Calculated properties

trigonal AgCuIn2 (P-3m1) by DFT-PBE -> unit cell volume (4 atoms) 86.50 Å³
monoclinic Be2Sn2PAs3 (C2) by PET-OMAD-S (machine-learned potential) -> volume of the unit cell (16 atoms) 340.5 Å³
ScAl3Mo4O12 (R-3) by r2SCAN+U -> unit cell volume (hexagonal axes) 1270 Å³, number of atoms in the cell 120
Li3Pb2PaSe6 (C2/m) by r2SCAN+rVV10 -> volume of the unit cell (24 atoms) 590.2 Å³, volume per atom 24.59 Å³